Calculated properties

We ran r2SCAN on BaCa2V2O8 (R-3, #148) and found that its G is 40.4 GPa, its Young modulus is 105 GPa, its negative ratio of transverse to axial strain is 0.30, its mass per unit volume is 4.19 g/cm^3, its hydrostatic bulk modulus is 88.6 GPa and its universal elastic anisotropy (AU) is 0.92. We ran HSE06 on SrNiAuZn (R3m) (remark: without LO-TO splitting) and found that its highest phonon wavenumber at q = 0 (without LO–TO splitting) is 201 cm-1. We ran r2SCAN on Tl3AcAs2O6 (P-3m1, #164) and found that its number of 6s electrons per thallium atom in filled states is 1.8, its occupied Tl 6s band center relative to the valence band maximum is -4.06 eV, its number of 6p electrons per thallium atom in filled states is 0.6, its occupied Tl 6p band center relative to the valence band maximum is -2.80 eV, its number of 6d electrons per actinium atom in filled states is 1.3 and its occupied Ac 6d band center relative to the valence band maximum is -4.09 eV. We ran r2SCAN on BaLa2FeN4 (Cmcm, #63) and found that its average volume per atom is 17.7 Å³ per atom. When an iron interstitial (Fe(i)) in ceria (CeO2) (Fm-3m, #225) is calculated with r2SCAN with HSE06 band edges (remark: further charges may be stable), the PL FWHM (300 K, hole capture, initial charge +1) is 0.41 eV. When RbSO4F (P-1, #2) is calculated with r2SCAN, the elastic stiffness constant C11 is 36.2 GPa, the elastic stiffness constant C12 is 13.1 GPa, the elastic stiffness constant C13 is 13.2 GPa, the elastic stiffness constant C22 is 29.8 GPa, the elastic stiffness constant C23 is 9.0 GPa and the elastic stiffness constant C33 is 38.2 GPa. We ran HSE06+BSE on fluorite-type silica (Fm-3m, #225) and found that its binding energy of the lowest zero-momentum exciton is 0.336 eV and its RI at 589 nm (incl. excitons) is 1.998. Experiment gives SiO2 (amorphous, fused quartz) a refractive index of 1.46 (visible). Experiment gives SiO2 (α-quartz, P3121) an exciton binding energy of 0.6 eV (single crystal, approximate, absorption edge minus first exciton peak). We ran r2SCAN+rVV10 on NaBNH5 (sodium amidoborane) (Pbca, #61) and found that its ⟨V_Bader⟩(Na) is 9.2 Å³, its ⟨V_Bader⟩(B) is 3.0 Å³, its ⟨V_Bader⟩(N) is 17.5 Å³ and its ⟨V_Bader⟩(H) is 8.2 Å³. We ran r2SCAN+U on CuNiPuO6 (P42nm) and found that its formation enthalpy is -1.64 eV atom⁻¹. We ran r2SCAN on the (10-2) surface of stoiberite (Cu5V2O10) (terminated by Cu over O) and found that its offset of the empty surface band minimum below the bulk CBM is 0.47 eV and its scalar surface stress ½ Tr f (positive if tensile) is -0.5 N/m. We ran r2SCAN with HSE06 band edges on nickel on the aluminum site (Ni(Al)) in Al5C3N (P6_3/mmc, #194) (site 4f at 1/3 2/3 0.05) and found that its zero-phonon transition energy for electron capture by the q = 0 defect is 1.52 eV, its Franck-Condon shift dFC for capture of an electron by a center of charge 0 is 0.83 eV, its mean phonon energy ħω for electron capture at q = 0 is 58 meV, its S (Huang–Rhys, lower bound) for e⁻ capture at q = 0 is 14.3, its classical CC-diagram barrier to nonradiative electron trapping by a defect of charge 0 is 0.14 eV and its luminescence band maximum for radiative capture of an electron by the defect with charge 0 is 0.69 eV. We ran r2SCAN+rVV10 on TlCdSeCl (P3m1, #156) and found that its electron DOS effective mass is 0.25 m0, its NC (300 K) is 3.2e+18 per cm³, its ΔE to next CB is 2.99 eV, its mh* is 0.89 m0, its density of states effective mass of holes is 2.4 m0 and its Nv at room temperature is 9.5e+19 per cm³. We ran r2SCAN+rVV10 on P-3m1 Ni2In3(0001)/R-3c LaAlO3(01-12) and found that its minimum atom–atom distance between film and substrate is 2.06 Å. We ran r2SCAN on GaAl2Sb3 (I-4m2) (at 1.5 GPa) and found that its a-axis length is 4.329 Å, its c-axis length is 18.31 Å, its mass per unit volume is 4.733 g/cm^3, its mean distance to the closest neighbouring atom is 2.646 Å, its shortest Sb–neighbor distance in the first coordination shell is 2.641 Å and its d_max from Sb to its first coordination shell is 2.653 Å. We ran r2SCAN on Pd9Sn2Te (P4/mmm) and found that its worst-axis resistivity scaling figure of merit ρ0 × λ is 44.2 ×10⁻¹⁶ Ω m². When Ni3Si (trinickel silicide) (Pmmn, #59) is calculated with r2SCAN (remark: metallic, and in good metals electrons carry most of the heat), the K/G is 5.44, the speed of longitudinal sound waves is 6.06 km s⁻¹, the transverse elastic wave velocity vt is 2.33 km s⁻¹, the average sound velocity is 2.64 km s⁻¹, the θD is 360 K and the amorphous limit of the lattice thermal conductivity is 1.2 W/(m K). We ran PET-OMAD-S (machine-learned potential) on Cd2HfZn3 (P4/mmm) and found that its bulk modulus B is 84 GPa. We ran r2SCAN on AgZnGaS3 (Cm, #8) (at 300 K) and found that its intragrain lattice thermal conductivity along a for a grain size of 100 nm is 1.3 W/(m K), its single-grain lattice thermal conductivity κl (b axis, 100 nm grain) is 2.5 W/(m K) and its κL ∥ c (within one 100 nm grain) is 1.2 W/(m K). When scheelite-type YVO4 (I41/a) is calculated with r2SCAN, the O rms vibrational amplitude per axis at 0 K is 5.7 pm, the O rms vibrational amplitude per axis at room temperature is 8.3 pm, the V rms vibrational amplitude per axis at 0 K is 3.7 pm, the V rms vibrational amplitude per axis at room temperature is 6.3 pm, the Y rms vibrational amplitude per axis at 0 K is 3.5 pm and the Y rms vibrational amplitude per axis at room temperature is 6.6 pm. We ran PBEsol on SrAu2Al2 (I4/mmm) and found that its average volume per atom is 21.0 Å³ per atom. When Mg2Pt (I4/mcm, #140) is calculated with PBEsol + spin-orbit coupling, the plasma frequency ωp is 4.6 eV, the Fermi velocity vF (rms) is 0.70 ×10⁶ m/s, the electronic density of states N(EF) for both spin directions is 0.31 per eV per atom, the total e–ph coupling constant is 0.18, the electron–phonon transport coupling constant λtr is 0.18 and the phonon energy ħω where cumulative λtr(ω) reaches λtr/2 is 16 meV. When ordered In0.25Ga0.75As (Pm-3m, #221) is calculated with MS-B86bl (remark: doubtful: the cell and its end members may not have kept one structure), the formation energy referenced to the Fm-3m phases of InAs and GaAs is 35.55 meV atom⁻¹. When gallium on the yttrium site (Ga(Y)) in Ba2YGaTe5 (Cmc2_1, #36) (in the growth that favours it most) is calculated with r2SCAN+rVV10 with HSE06 band edges, the E_form (EF at midgap) is 0.85 eV. When PrSCl (P21/c) is calculated with r2SCAN+rVV10 (remark: 4f levels left out), the E_above_hull is 14 meV atom⁻¹ and the mass per unit volume is 4.18 g/cm^3. We ran PBEsol on the (100) surface of Y2Cr2CSi2 (C2/m) (12.8 Å film) and found that its specific surface energy is 2.64 J m⁻². When a film of a-La2Ti2O7 on GaN is calculated with r2SCAN (remark: a learned potential made the glass), the mass density of the insulator is 5.027 g/cm^3 and the high-frequency dielectric constant of the insulator is 4.379. When CsBaTiF6 (Imma) is calculated with r2SCAN+U, the Nv at room temperature is 1e+21 per cm³ and the splitting between the top valence band and the next same-spin band is 0.00 eV. We ran r2SCAN on Mn5Si3 (I4/mcm, #140) and found that its N_3d(EF) of Mn in states/(eV·Mn atom) is 0.58 and its N_3p(EF) of Si in states/(eV·Si atom) is 0.16. When PbAuF4 (P-1, #2) is calculated with r2SCAN+rVV10, the lead electric field gradient (Vzz) is -16.4 ×10²¹ V/m² and the η of the EFG at Pb is 0.75. When the (010) surface of BiCrO3 (Pnma) (ending in half a plane of BiO over O, from the bulk band edges) is calculated with HSE06, the surface ionization energy is 4.99 eV. We ran r2SCAN+U on cubic NaWO3 and found that its free-carrier plasma frequency is 3.58 eV, its √⟨v_F²⟩ is 5.67 ×10⁵ m/s and its figure of merit ρ0λ is 23.5 ×10⁻¹⁶ Ω m². We ran r2SCAN+rVV10 on P42/mnm TiO2(100) on Ia-3 Gd2O3(110) and found that its interfacial work of separation is 1.16 J m⁻², its minimum atom–atom distance between film and substrate is 1.75 Å and its potential step due to the interface dipole is 2.41 eV.